Computed values

Sc2Co3Pt [P63/mmc] by DFT (r2SCAN) -> magnetization 0.46 T, spin polarization ratio at the Fermi level -29 %
La2Zn2Al3 [C2/m] by DFT (r2SCAN) -> reflectivity at 450 nm 62 %, reflectivity at 550 nm 60 %, reflectivity at 633 nm 59 %, reflectivity at 650 nm 59 %
SrPtSbO6 [P312] by DFT (r2SCAN) -> average Bader charge of Sr 1.71 e, average Bader charge of Pt 1.81 e, average Bader charge of Sb 3.00 e, average Bader charge of O -1.09 e
V12AlSb3 [Pmmm] by DFT (r2SCAN) -> net spin moment μS from a spin-orbit calculation 0.94 μB per formula unit
Sr2BiGaSe5 [Cmc21] by r2SCAN+rVV10 -> elastic stiffness constant C11 95.1 GPa, elastic stiffness constant C12 27.2 GPa, elastic stiffness constant C13 32.7 GPa, elastic stiffness constant C22 61.4 GPa, elastic stiffness constant C23 36.2 GPa, elastic stiffness constant C33 60.9 GPa
LaCu2Zn [R3m] by DFT (r2SCAN) -> CIELAB lightness L* 82, color coordinate a* 4, CIE b* 7, C* (CIELAB color) 8
Sn contact to 6H-SiC(000-1) by r2SCAN with HSE06 band edges (remark: this method failed its lab check) -> Schottky barrier Φn 1.74 eV, Schottky barrier Φp 1.17 eV
Pb3SnSSe3 (010) surface [Cm], 4.2 Å slab by DFT (r2SCAN) -> surface electron affinity 3.15 eV
C13H11ClCuN3 [Cmc21], O on Cl's site by r2SCAN+rVV10 with HSE06 band edges (remark: further charges may be stable) -> zero-phonon line for hole capture in charge state -1 2.03 eV, Franck-Condon shift dFC for capture of a hole by a center of charge -1 0.38 eV, mean phonon energy Eph for capture of a hole by the -1 charge state 83 meV, classical barrier ΔEb for non-radiative hole capture in the -1 charge state 1.78 eV, emission maximum assuming radiative hole capture by a center of charge -1 1.65 eV, emission bandwidth at 300 K for hole capture by a center of charge -1 0.44 eV
RbSb2Br7 [P-1] by r2SCAN+rVV10 -> formation energy from the elements -0.96 eV per atom
Ti3SBr4Cl3 [P3] by r2SCAN+U+rVV10 -> me* in the ab plane 11 m_e
HfTi2CrC4 [C2/m] by PBEsol+DMFT -> calculated band gap 0.00 eV